{"compound": "Sc2Pd9In", "space_group": "P4/mmm, tetragonal", "method": "r2SCAN", "ρλ figure of merit along the worst transport axis [×10⁻¹⁶ Ω m²]": 24.1}